First-principles data

Crystal	Symmetry	Theory	Remark	Magnetic moment [μB/formula unit]
CsRbS	P4/nmm	r2SCAN+rVV10	-	0.00
ZrBr$_2$	P6$_3$/mmc	r2SCAN+rVV10	-	0.00
FeAuBr$_3$Cl	P1	r2SCAN+U+rVV10	-	0.00
NaAc2FeSe6	Fm-3m	hybrid DFT (HSE06)	another spin order may be lower	3.18
MnSe	P6$_3$/mmc	DFT (PBE)	not the ground state	3.19
LiScPaSe$_4$	Imma	r2SCAN+rVV10	-	0.00
Rh$_6$AgGe$_3$Sb	P$\bar{6}$m2	DFT (PBE)	-	0.00
Ba$_6$RhAg$_3$	P2$_1$/c	DFT (r2SCAN)	-	0.44